Computed values

Crystal; Space group; Method; Remark; Result
VSn4S6Se4; No. 156; HSE06+D3(BJ); another spin order may be lower; total spin moment 1.01 μB per formula unit
Li5ReO6; No. 12; r2SCANh; -; magnetic moment 0.00 μB/formula unit
LaFe12B6; No. 166; DFT-PBE; -; total spin moment per formula unit 19.08 μB
zinc-blende ZnSe; -; DFT (r2SCAN); -; total magnetic moment per formula unit 0.00 μB
TlNbO4; No. 18; DFT (r2SCAN); -; magnetic moment 0.00 μB per formula unit
InWO4; No. 65; r2SCAN+U; -; total magnetic moment 1.00 μB per formula unit
RbSm2CuS4; No. 63; DFT (r2SCAN); 4f moments left out; total magnetic moment 0.00 μB per formula unit
Heusler ScPd2Sn; -; DFT (r2SCAN); -; total magnetic moment 0.00 μB/formula unit
MnCoB2; Pmc21; DFT (r2SCAN); -; total magnetic moment per formula unit 2.31 μB
FeNiHf2O6; No. 146; hybrid DFT (HSE06); another spin order may be lower; magnetic moment 6.0 μB per formula unit
MgAl; Pm-3m; DFT (r2SCAN); -; total magnetic moment 0.00 μB/formula unit
Co2Pt2PdMn2Ni; C2/m; r2SCAN+rVV10; another spin order may be lower; magnetic moment per formula unit 13.55 μB
Bi3AsO6; C2/c; DFT (r2SCAN); -; total magnetic moment per formula unit 0.00 μB
MnRhGe; P-62m; WC; another spin order may be lower; total magnetic moment 3.91 μB per formula unit
NaAgMnH6; F-43m; WC; another spin order may be lower; total magnetic moment 3.00 μB per formula unit
Cd2CuP2O8; No. 2; rVV10+U+SOC; other calculations of this phase find no net moment; magnetic moment 1.00 μB per formula unit
Y3BiS6; No. 11; r2SCAN+rVV10; -; magnetic moment 0.00 μB per formula unit
InAlSb2; No. 122; hybrid DFT (HSE06); -; total magnetic moment 0.00 μB/formula unit
PtMo15O47; No. 1; DFT (r2SCAN); -; net moment per formula unit 0.00 μB
CdAl2SnAs4; Pmn21; r2SCAN+rVV10; -; total magnetization 0.00 μB per formula unit
hexagonal Gd2O3; No. 164; DFT-PBEsol; other calculations of this phase find no net moment; net magnetic moment 14.0 μB per formula unit
IrSi3; No. 186; DFT-PBE; -; magnetic moment 0.00 μB per formula unit
CrOCl; No. 59; LDA+U; -; net magnetic moment 3.0 μB/formula unit
KScSi2O5(OH)2; No. 4; r2SCAN+rVV10; -; magnetic moment 0.00 μB/formula unit
Co2Pt2Al; C2/m; vdW-DF-C09; another spin order may be lower; net moment per formula unit 3.13 μB
NaAuCO3; No. 124; DFT (r2SCAN); -; total magnetization 0.00 μB per formula unit
BaCuTiH6; F-43m; DFT-PBEsol; another spin order may be lower; total spin moment 1.03 μB/formula unit
BaLa4Ti4O15; No. 158; DFT (r2SCAN); -; magnetic moment 0.00 μB per formula unit
Na4LuCrO5; No. 63; PBE+U; another spin order may be lower; magnetic moment per formula unit 3.00 μB
K6NaF8; No. 162; DFT (r2SCAN); -; total magnetic moment 1.00 μB/formula unit
zinc-blende GaP; No. 216; r2SCAN+rVV10; -; net moment per formula unit 0.00 μB
KNa(NO3)2; No. 160; r2SCANh; -; net moment per formula unit 0.00 μB